Computed values

Task: estimate the r2SCAN+rVV10 result for Ga3AsTe2Se in Cm.
Answer: unit cell volume (14 atoms) 380.5 Å³

Q: What does GGA-PBEsol give for Si5Ge3 in P-43m?
A: The unit cell volume is 168.8 Å³ and the number of atoms in the cell is 8.

Task: estimate the PET-OMAD-S (machine-learned potential) result for orthorhombic TaPd$_{2}$ in Fmmm, no. 69.
Answer: volume of the conventional unit cell 185.9 Å³ and number of atoms in the cell 12

Task: estimate the GGA-PBEsol result for monoclinic Ti$_{3}$NiSi$_{4}$ in Pm, no. 6.
Answer: cell volume (Z = 1) 110.0 Å³ and volume per atom 13.75 Å³

Q: What does r²SCAN give for rhombohedral Sc$_{3}$B$_{4}$S in R-3m, no. 166?
A: The conventional cell volume (hexagonal axes) is 282.2 Å³, the number of formula units Z is 3 and the volume per atom is 11.76 Å³.

Q: What does r2SCANh give for monoclinic MgBe$_{2}$Te$_{3}$ in Cc, no. 9?
A: The conventional cell volume is 621.6 Å³ and the number of formula units Z is 4.

Q: What does rev-vdW-DF2 give for monoclinic SnGeSe$_{2}$ in P2$_{1}$/m, no. 11?
A: The unit cell volume is 204.7 Å³ and the number of formula units Z is 2.

Task: estimate the PET-OMat-S (machine-learned potential) result for trigonal B$_{4}$NP$_{2}$Sb in P3m1, no. 156.
Answer: cell volume V 95.39 Å³, number of formula units Z 1 and volume per atom 11.92 Å³

Q: What does r²SCAN give for Zn2MnPd2O8 in C2/m?
A: The cell volume is 283.1 Å³ and the number of formula units Z is 2.

Q: What does GGA-PBEsol give for orthorhombic CdHg$_{3}$Te$_{4}$ in Pmm2, no. 25?
A: The cell volume (8 atoms) is 275.3 Å³.

Q: What does HSE give for LiZr3 in P63/mmc?
A: The unit-cell volume (8 atoms) is 170.1 Å³ and the volume per atom is 21.27 Å³.

Task: estimate the PET-MAD-S 1.6 (machine-learned potential) result for orthorhombic HfTa$_{2}$C$_{3}$ in Immm, no. 71.
Answer: volume of the conventional unit cell 137.8 Å³ and number of atoms in the cell 12

Task: estimate the r²SCAN result for monoclinic LaMo$_{2}$SbO$_{9}$ in C2/c, no. 15.
Answer: volume of the conventional unit cell 1779 Å³, number of atoms in the cell 104 and volume per atom 17.11 Å³

Task: estimate the GFN1-xTB (tight binding) result for wurtzite InP in P63mc.
Answer: unit cell volume (Z = 2) 106.8 Å³

Q: What does GGA-PBEsol give for trigonal BaNb$_{2}$F$_{6}$ in P-31m, no. 162?
A: The cell volume V (9 atoms) is 133.5 Å³.

Task: estimate the r²SCAN result for A15 Mo$_{3}$Sn.
Answer: unit-cell volume 132.1 Å³ and number of atoms in the cell 8

Task: estimate the PBE+D3 result for rhombohedral AlGa$_{4}$As$_{5}$ in R3m, no. 160.
Answer: unit cell volume (hexagonal axes) 698.8 Å³ and number of formula units Z 3

Task: estimate the PET-MAD-S 1.6 (machine-learned potential) result for LaNbO4 in P-4m2.
Answer: volume of the unit cell (Z = 1) 74.80 Å³

Q: What does MACE-MPA-0 (machine-learned potential) give for orthorhombic MnS in Cmc2$_{1}$, no. 36?
A: The conventional cell volume is 184.2 Å³ and the number of atoms in the cell is 8.

Task: estimate the MACE-MPA-0 (machine-learned potential) result for ScGaN2 in R-3m.
Answer: unit cell volume (hexagonal axes) 126.5 Å³ and number of formula units Z 3

Task: estimate the HSE result for SrSiTeO6 in P312.
Answer: volume of the conventional unit cell (Z = 1) 115.1 Å³

Task: estimate the r²SCAN result for orthorhombic HgCd$_{2}$BeO$_{4}$ in Pmn2$_{1}$, no. 31.
Answer: unit cell volume 214.7 Å³ and number of atoms in the cell 16

Task: estimate the r2SCAN+U result for rhombohedral ZnNiCo$_{3}$O$_{8}$ in R-3m, no. 166.
Answer: volume of the conventional unit cell (hexagonal axes) 401.7 Å³, number of formula units Z 3 and volume per atom 10.30 Å³

Task: estimate the vdW-DF-C09 result for GeSe in Cmcm.
Answer: cell volume V (Z = 4) 207.4 Å³

Q: What does r²SCAN give for tetragonal Co$_{2}$ReO$_{6}$ in P4$_{2}$/mnm, no. 136?
A: The conventional cell volume is 169.0 Å³ and the number of formula units Z is 2.

Q: What does OFR2 give for tetragonal Mg$_{2}$AuAg in P4/mmm, no. 123?
A: The conventional cell volume (Z = 1) is 69.06 Å³.

Q: What does MACE-MPA-0 (machine-learned potential) give for cubic CaF$_{2}$?
A: The unit cell volume (12 atoms) is 169.4 Å³.

Q: What does r²SCAN give for HgTiO3 in P21/c?
A: The unit cell volume (Z = 4) is 274.4 Å³ and the volume per atom is 13.72 Å³.

Q: What does r2SCAN+U give for triclinic SrMgCo(PO$_{4}$)$_{2}$ in P-1, no. 2?
A: The unit-cell volume is 306.3 Å³ and the number of formula units Z is 2.

Q: What does r²SCAN give for orthorhombic ReGa$_{3}$ in Cmcm, no. 63?
A: The cell volume (Z = 4) is 257.6 Å³.

Task: estimate the r²SCAN result for hexagonal Y$_{3}$Co$_{8}$Sn$_{4}$ in P6$_{3}$mc, no. 186.
Answer: unit cell volume 512.7 Å³ and number of formula units Z 2

Task: estimate the r²SCAN result for tetragonal Ni$_{3}$RuGa$_{4}$ in P4/mmm, no. 123.
Answer: volume of the conventional unit cell 98.96 Å³ and number of atoms in the cell 8